Ra2SbI (space group Fm-3m) / HSEsol / unit-cell volume (16 atoms) 639.0 Å³
AgCuZrMg (space group F-43m) / PBEsol / volume of the conventional unit cell (16 atoms) 274.8 Å³
GaCaSi (space group Imma) / r2SCAN / cell volume V (12 atoms) 229.0 Å³
GaHg2AgS4 (space group Pmn21) / r2SCAN / conventional cell volume (16 atoms) 379.8 Å³ / volume per atom 23.74 Å³
Ta3Sc (space group Fm-3m) / PBEsol / unit-cell volume (16 atoms) 293.6 Å³
ordered AgGe0.5Si0.5Te2 (space group Fmm2) / r2SCAN / volume of the conventional unit cell (32 atoms) 982.1 Å³
V3Mn3Si2 (space group Pm) / MACE-MPA-0 (machine-learned potential) / unit-cell volume (8 atoms) 95.16 Å³ / volume per atom 11.89 Å³
SrLaCuIn (space group F-43m) / r2SCAN / unit cell volume 464.9 Å³ / number of formula units Z 4
ordered Zn0.5Hg0.5Se0.5Te0.5 (space group R3m) / PET-OMAD-S (machine-learned potential) / conventional cell volume (hexagonal axes) 339.9 Å³ / number of atoms in the cell 12 / volume per atom 28.33 Å³
ordered Cd0.875Hg0.125Se0.125Te0.875 (space group Pmm2) / SevenNet-0 (machine-learned potential) / unit-cell volume 571.6 Å³ / number of atoms in the cell 16
Mn2Co2NiSb2 (space group P-4m2) / r2SCAN / cell volume (Z = 1) 104.7 Å³
Fe3MnSiB4 (space group P42mc) / r2SCAN / unit cell volume (Z = 2) 152.1 Å³